r2SCAN gives monoclinic KYbSiS4 [P2_1, No. 4] a bulk over shear modulus of 1.65, a longitudinal sound speed of 3.68 km/s, a transverse sound speed of 2.13 km/s, a mean sound speed of 2.37 km/s, a Debye temperature of 242 K and a minimum lattice thermal conductivity of 0.52 W/(m K).